DFT results

Task: estimate the rigid-ion Morse (force field) result for beta-quartz germanium(IV) oxide.
Answer: unit cell volume (Z = 3) 153.8 Å³

Q: What does r2SCAN+D3(BJ) give for C2H3P in Cmc21?
A: The unit-cell volume is 317.5 Å³, the number of atoms in the cell is 24 and the volume per atom is 13.23 Å³.